Simulation summary

Within r2SCAN, Ca₂MgNi₂ (space group Immm, orthorhombic) is found to have a unscreened plasma energy of free electrons of 4.38 eV, a least unscreened plasma energy over polarisations of 3.74 eV, a lowest plasmon of 6.86 eV, a plasmonic quality −ε1/ε2 at 633 nm of 0.29, a sunlight absorbed by an opaque piece of 39 % and a daylight through a 10 nm film of 28 %.

Within r2SCAN+rVV10, La₄AuPTe₂ (space group P2/m, monoclinic) is found to have a unscreened plasma energy of free electrons of 2.14 eV, a least unscreened plasma energy over polarisations of 1.91 eV, a lowest plasmon of 10.92 eV, a sunlight absorbed by an opaque piece of 62 %, a daylight through a 10 nm film of 63 % and a width of hyperbolic range of 0.00 eV.

PtCu2AuZn4 (space group Pmm2) was studied in r2SCAN, where its unscreened plasma energy of free electrons equals 7.64 eV, its least unscreened plasma energy over polarisations equals 6.48 eV, its lowest plasmon equals 11.93 eV, its plasmonic quality −ε1/ε2 at 633 nm equals 1.9, its sunlight absorbed by an opaque piece equals 22 % and its daylight through a 10 nm film equals 40 %.

Within r2SCAN, Zr₃As₂ (space group Pnma, orthorhombic) is found to have a unscreened plasma energy of free electrons of 2.12 eV, a least unscreened plasma energy over polarisations of 1.76 eV, a lowest plasmon of 18.66 eV, a sunlight absorbed by an opaque piece of 48 %, a daylight through a 10 nm film of 31 % and a width of hyperbolic range of 0.00 eV.

Within r2SCAN, ScMg₄Pt₁₅ (space group P4/mmm, tetragonal) is found to have a unscreened plasma energy of free electrons of 5.31 eV, a least unscreened plasma energy over polarisations of 4.48 eV, a lowest plasmon of 20.24 eV, a plasmonic quality −ε1/ε2 at 633 nm of 0.01, a sunlight absorbed by an opaque piece of 33 % and a daylight through a 10 nm film of 14 %.

LaNiAs (space group P63/mmc) was studied in r2SCAN, where its unscreened plasma energy of free electrons equals 2.46 eV, its least unscreened plasma energy over polarisations equals 1.66 eV, its lowest plasmon equals 14.21 eV, its sunlight absorbed by an opaque piece equals 55 %, its daylight through a 10 nm film equals 31 % and its width of hyperbolic range equals 0.14 eV.

Within r2SCAN, LaNi₅Zn₇ (space group Imm2, orthorhombic) is found to have a unscreened plasma energy of free electrons of 3.75 eV, a least unscreened plasma energy over polarisations of 2.44 eV, a lowest plasmon of 13.19 eV, a plasmonic quality −ε1/ε2 at 633 nm of 0.31, a sunlight absorbed by an opaque piece of 34 % and a daylight through a 10 nm film of 24 %.

Within r2SCAN, CaYPd2 (space group Fm-3m) is found to have a unscreened plasma energy of free electrons of 5.79 eV, a lowest plasmon of 10.18 eV, a plasmonic quality −ε1/ε2 at 633 nm of 1.2, a sunlight absorbed by an opaque piece of 36 %, a daylight through a 10 nm film of 50 % and a mean interband ε2 from 800 to 2500 nm of 18.

ScVFe₄ (space group F-43m, cubic) was studied in r2SCAN, where its unscreened plasma energy of free electrons equals 3.84 eV, its lowest plasmon equals 9.28 eV, its plasmonic quality −ε1/ε2 at 633 nm equals 0.40, its sunlight absorbed by an opaque piece equals 38 %, its daylight through a 10 nm film equals 20 % and its mean interband ε2 from 800 to 2500 nm equals 42.

Within r2SCAN, Ta₆NbMo₂ (space group C2/m, monoclinic) is found to have a unscreened plasma energy of free electrons of 5.51 eV, a least unscreened plasma energy over polarisations of 4.40 eV, a lowest plasmon of 22.79 eV, a plasmonic quality −ε1/ε2 at 633 nm of 0.08, a sunlight absorbed by an opaque piece of 35 % and a daylight through a 10 nm film of 23 %.

Within r2SCAN, Ti₂MoSn (space group P4/mmm, tetragonal) is found to have a unscreened plasma energy of free electrons of 3.40 eV, a least unscreened plasma energy over polarisations of 3.24 eV, a lowest plasmon of 17.77 eV, a sunlight absorbed by an opaque piece of 43 %, a daylight through a 10 nm film of 17 % and a width of hyperbolic range of 0.00 eV.

Within r2SCAN, ThGa₂ (space group I4₁/amd, tetragonal) is found to have a unscreened plasma energy of free electrons of 2.03 eV, a least unscreened plasma energy over polarisations of 1.92 eV, a lowest plasmon of 14.27 eV, a sunlight absorbed by an opaque piece of 44 %, a daylight through a 10 nm film of 19 % and a width of hyperbolic range of 0.00 eV.

Ga8Al (space group P-1) was studied in r2SCAN, where its unscreened plasma energy of free electrons equals 9.20 eV, its least unscreened plasma energy over polarisations equals 8.42 eV, its lowest plasmon equals 13.88 eV, its plasmonic quality −ε1/ε2 at 633 nm equals 1.2, its sunlight absorbed by an opaque piece equals 13 % and its daylight through a 10 nm film equals 8 %.

Zr3CN2 (space group Immm) was studied in r2SCAN, where its unscreened plasma energy of free electrons equals 6.80 eV, its least unscreened plasma energy over polarisations equals 5.92 eV, its lowest plasmon equals 15.55 eV, its plasmonic quality −ε1/ε2 at 633 nm equals 2.4, its sunlight absorbed by an opaque piece equals 31 % and its daylight through a 10 nm film equals 75 %.

La₃NiIr (space group C2/m, monoclinic) was studied in r2SCAN, where its unscreened plasma energy of free electrons equals 2.59 eV, its least unscreened plasma energy over polarisations equals 2.34 eV, its lowest plasmon equals 10.30 eV, its sunlight absorbed by an opaque piece equals 45 %, its daylight through a 10 nm film equals 28 % and its width of hyperbolic range equals 0.00 eV.

LaPtSb (space group P63/mmc) was studied in r2SCAN+rVV10, where its unscreened plasma energy of free electrons equals 1.82 eV, its least unscreened plasma energy over polarisations equals 1.54 eV, its lowest plasmon equals 12.76 eV, its sunlight absorbed by an opaque piece equals 53 %, its daylight through a 10 nm film equals 31 % and its width of hyperbolic range equals 0.00 eV.

Within r2SCAN, Ba₂CuAu (space group Pmc2₁, orthorhombic) is found to have a unscreened plasma energy of free electrons of 2.44 eV, a least unscreened plasma energy over polarisations of 2.27 eV, a lowest plasmon of 7.62 eV, a plasmonic quality −ε1/ε2 at 633 nm of 0.47, a sunlight absorbed by an opaque piece of 43 % and a daylight through a 10 nm film of 42 %.

AuNb₂S₆ (space group C2/m, monoclinic) was studied in r2SCAN+rVV10, where its unscreened plasma energy of free electrons equals 2.12 eV, its least unscreened plasma energy over polarisations equals 0.55 eV, its lowest plasmon equals 21.02 eV, its interband onset equals 0.37 eV, its sunlight absorbed by an opaque piece equals 65 % and its daylight through a 10 nm film equals 44 %.

GdFe₂Si₂ (space group I4/mmm, tetragonal) was studied in r2SCAN, where its unscreened plasma energy of free electrons equals 3.96 eV, its least unscreened plasma energy over polarisations equals 3.51 eV, its lowest plasmon equals 16.73 eV, its sunlight absorbed by an opaque piece equals 49 %, its daylight through a 10 nm film equals 31 % and its width of hyperbolic range equals 0.00 eV.

Within r2SCAN, ErRh₃B₂ (space group P6/mmm, hexagonal) is found to have a unscreened plasma energy of free electrons of 4.96 eV, a least unscreened plasma energy over polarisations of 2.87 eV, a lowest plasmon of 12.99 eV, a plasmonic quality −ε1/ε2 at 633 nm of 0.12, a sunlight absorbed by an opaque piece of 40 % and a daylight through a 10 nm film of 29 %.

Sc₂Pt₄Si₃ (space group Cmce, orthorhombic) was studied in r2SCAN, where its unscreened plasma energy of free electrons equals 2.99 eV, its least unscreened plasma energy over polarisations equals 2.93 eV, its lowest plasmon equals 19.55 eV, its sunlight absorbed by an opaque piece equals 47 %, its daylight through a 10 nm film equals 29 % and its width of hyperbolic range equals 0.00 eV.

Sc₄Ru₂CuZn (space group R-3m, rhombohedral) was studied in r2SCAN, where its unscreened plasma energy of free electrons equals 4.69 eV, its lowest plasmon equals 13.57 eV, its sunlight absorbed by an opaque piece equals 43 %, its daylight through a 10 nm film equals 29 %, its width of hyperbolic range equals 0.00 eV and its mean interband ε2 from 800 to 2500 nm equals 29.

ordered Sn₂Se₀.₅S₂.₅ (space group C2/m, monoclinic) was studied in r2SCAN+rVV10, where its unscreened plasma energy of free electrons equals 2.89 eV, its least unscreened plasma energy over polarisations equals 1.10 eV, its lowest plasmon equals 16.92 eV, its sunlight absorbed by an opaque piece equals 62 %, its daylight through a 10 nm film equals 45 % and its width of hyperbolic range equals 0.26 eV.

BaY₂Zn₃ (space group P4/mmm, tetragonal) was studied in r2SCAN, where its unscreened plasma energy of free electrons equals 3.72 eV, its least unscreened plasma energy over polarisations equals 2.81 eV, its lowest plasmon equals 11.35 eV, its plasmonic quality −ε1/ε2 at 633 nm equals 0.08, its sunlight absorbed by an opaque piece equals 43 % and its daylight through a 10 nm film equals 29 %.